Calculated properties

## ZnNiY4 (F-43m)
r2SCAN meta-GGA results
Y–Ni nearest-neighbor distance: 2.77 Å
shortest Zn–Zn distance: 2.90 Å
Y–Zn nearest-neighbor distance: 3.27 Å

## V2Ta2SrO11 (Cm)
r2SCAN meta-GGA results
electron effective mass along the b axis: 0.85 m0
electron m* at 5° relative to the a axis: 1.4 m0
conduction-band effective mass at 5° from the normal to the (001) plane: 3.4 m0

## Sc5SiTe4 (I4/m), (100) facet, 13.6 Å film
PET-OMat-S (machine-learned potential) results
E_surf: 0.72 J/m^2

## Cd4Mg3S5Se2 (R3m)
PET-OMAD-S (machine-learned potential) results
remark: without LO-TO splitting
highest-frequency Γ mode without LO–TO splitting: 365 cm^-1

## Ba2SiSe3S (P2_1/m)
HSE06 hybrid DFT results
theoretical bandgap energy: 3.35 eV

## HfKF5 (Immm)
r2SCAN meta-GGA results
remark: doubtful: two programs disagree under PBEsol
average nearest-neighbor distance: 2.074 Å
average distance from the Hf site to its 6 nearest neighbors: 2.007 Å

## C21H18O7 (P1)
HSE06 hybrid DFT results
theoretical E_g^dir: 2.52 eV
theoretical E_g (with SOC): 2.50 eV

## Sc2B2C (R-3m), spin-orbit: if heavy
r²SCAN with the coupling to phonons results
electronic heat capacity coefficient calculated with r2SCAN, after any correction for spin-orbit interaction: 3.20 mJ/(mol K²)

## Ca3Ba3S5 (Cm), 1 + 1 superlattice
PET-OMAD-S (machine-learned potential) results
bulk modulus B_0: 43 GPa

## Sn2AuFe (P-3m1)
r²SCAN + SOC results
local orbital moment on Fe for spin quantisation along the a axis: 0.060 μB
local orbital moment on Au for spin quantisation along the a axis: 0.011 μB

## ordered Y2CoIn0.5Ga1.5 (Cm), +1.5% uniaxial strain along [010]
r2SCAN meta-GGA results
unit-cell parameter a: 10.78 Å
lattice constant b: 4.050 Å
unit-cell parameter c: 10.63 Å
crystallographic density D_x: 6.290 g/cm^3
average nearest-neighbor distance: 2.660 Å
shortest Co–neighbor distance in the first coordination shell: 2.406 Å

## Hf2N2S(0001)/PbI2(0001) [4H polytype]
r²SCAN+rVV10 results
work of separation: 0.24 J/m^2
closest atomic contact across the interface: 3.55 Å
interface dipole Δ: 0.10 eV

## CeAg2Ga (Fm-3m)
r2SCAN meta-GGA results
softest optical mode frequency at q = 0 (negative if unstable): 83.18 cm^-1

## Pt3PdV2 (Pmm2), (001) facet, Pt termination above V, Pt and Pd
r2SCAN meta-GGA results
WF: 5.08 eV

## zinc-blende InAs (F-43m), Zn on In's site, in the growth that favours it most
r²SCAN+rVV10 with HSE06 band edges results
defect formation energy of the 0 charge state for E_F at the valence band edge: 0.56 eV
defect formation energy of the -1 charge state for E_F at the valence band edge: 0.58 eV

## CrOBr (chromium oxybromide) (Pmmn)
r²SCAN+U+rVV10 results
number of electrons in occupied 3d states per Cr atom: 4.2
occupied Cr 3d band centre relative to the VBM: -2.87 eV
number of electrons in occupied 2p states per O atom: 5.0
occupied O 2p band centre relative to the VBM: -4.49 eV
number of electrons in occupied 4p states per Br atom: 5.3
occupied Br 4p band centre relative to the VBM: -2.68 eV